First-principles data

Formula & Symmetry & Theory & Remark & Result \\
\hline
ScCr2Co & P4mm & r2SCAN & - & volume of the conventional unit cell (Z = 4) 230.9 Å³ \\
KCdSbTe2S & Cmc21 & r2SCAN & - & volume of the conventional unit cell (24 atoms) 775.2 Å³ \\
InN & P63/mmc & rev-vdW-DF2 & - & volume of the conventional unit cell (Z = 2) 53.96 Å³ \\
Ag2BiGaS4 & I-4 & PBEsol & - & volume of the conventional unit cell 382.7 Å³; number of formula units Z 2; volume per atom 23.92 Å³ \\
VPt3 & Pmmn & MEAM (force field) & - & volume of the conventional unit cell 116.3 Å³; number of atoms in the cell 8 \\
ordered Cd0.5Hg0.5Se0.25Te0.75 & P3m1 & SevenNet-l3i5 (machine-learned potential) & - & volume of the conventional unit cell (8 atoms) 281.8 Å³ \\
HgTiNSb & P3m1 & PET-MAD-S 1.6 (machine-learned potential) & doubtful: it relaxed to a cell whose proportions differ from the given one's by over 8% & volume of the conventional unit cell 92.84 Å³; number of formula units Z 1; volume per atom 23.21 Å³ \\
MoOF3 & Imm2 & HSE06+D3 & - & volume of the conventional unit cell (10 atoms) 133.7 Å³ \\
Ti3C2H & R3m & r2SCAN & - & volume of the conventional unit cell (hexagonal axes) 184.3 Å³; number of formula units Z 3; volume per atom 10.24 Å³ \\
AgSb2Sn & P4mm & PBEsol & - & volume of the conventional unit cell (Z = 1) 94.83 Å³ \\
Al4O3(BO3)2 & P-3c1 & r2SCAN & - & volume of the conventional unit cell (30 atoms) 268.2 Å³ \\
ScRhB & P-62m & r2SCAN & - & volume of the conventional unit cell (Z = 6) 231.7 Å³ \\
CaY8 & I4/mmm & r2SCAN & - & volume of the conventional unit cell (18 atoms) 623.9 Å³ \\
Sn4Te4SSe3 & Cm & LDA & - & volume of the conventional unit cell 630.1 Å³; number of formula units Z 2; volume per atom 26.26 Å³ \\
Zn2Al5 & C2/m & PBEsol & - & volume of the conventional unit cell (14 atoms) 217.3 Å³ \\
MgSiAs2 & Pna21 & PET-MAD-S 1.6 (machine-learned potential) & - & volume of the conventional unit cell 377.2 Å³; number of formula units Z 4 \\